Calculated properties

r2SCAN run on trigonal NbGa2Sr3O9 (P-3m1, no. 164) finished: net spin moment = 0.00 Bohr magnetons per atom
r2SCAN run on cubic TiFe2Sb (Fm-3m, no. 225) finished: net spin moment = 0.00 Bohr magnetons per atom
r2SCAN run on tetragonal Al5Ga2Sc2 (P4/mmm, no. 123) finished: net spin moment = 0.00 Bohr magnetons per atom
r2SCAN run on tetragonal CoFeSrSi2 (I-4m2, no. 119) finished: net spin moment = 0.13 Bohr magnetons per atom
r2SCAN run on monoclinic Zn3O2 (Cm, no. 8) finished: net spin moment = 0.00 Bohr magnetons per atom
r²SCAN+rVV10 run on orthorhombic NiLa5Te2 (Pbam, no. 55) finished: net spin moment = 0.22 Bohr magnetons per atom
HSE03 run on cubic Cu4As6N12O (I-43m, no. 217) finished: net spin moment = 0.17 Bohr magnetons per atom
r2SCAN run on orthorhombic ZnHf2C (Cmcm, no. 63) finished: net spin moment = 0.00 Bohr magnetons per atom
r²SCAN+U+rVV10 run on trigonal VPbCaCl6 (P-31c, no. 163) finished: net spin moment = 0.00 Bohr magnetons per atom
r2SCAN run on tetragonal Ir3FeLa2P4 (P-4m2, no. 115) finished: net spin moment = 0.00 Bohr magnetons per atom
r2SCAN run on orthorhombic Ni5PdCo (Imm2, no. 44) finished: net spin moment = 0.84 Bohr magnetons per atom
r²SCAN+rVV10 run on rhombohedral manganese ditelluride (R-3m, no. 166) finished: net spin moment = 0.00 Bohr magnetons per atom
r²SCAN+U run on orthorhombic CoCu2YRa2O7 (Pmmm, no. 47) finished: net spin moment = 0.00 Bohr magnetons per atom
r²SCAN+U run on monoclinic iron orthotantalate (P21/c, no. 14) finished: net spin moment = 0.00 Bohr magnetons per atom
r2SCAN run on rhombohedral Ru3MnTl4O14 (R-3m, no. 166) finished: net spin moment = 0.14 Bohr magnetons per atom
r2SCAN run on tetragonal ordered Ge0.75Si0.25 (P-4m2, no. 115) finished: net spin moment = 0.00 Bohr magnetons per atom